{"compound": "rhombohedral Sc2Te3", "space_group": "R-3c, No. 167", "method": "GW (G0W0 from r2SCAN)", "calculated band gap [eV]": 1.4}
{"compound": "teepleite (Na2H4BO4Cl)", "method": "evGW0@r2SCAN", "calculated band gap [eV]": 8.4}
{"compound": "Sr3Si0.25Ge0.75O", "space_group": "Pnma", "system": "random alloy", "method": "HSE06 hybrid DFT", "calculated band gap [eV]": 0.7}
{"compound": "rhombohedral MnPtH6", "space_group": "R-3, No. 148", "method": "DFT (PBEsol)", "calculated band gap [eV]": 0.3}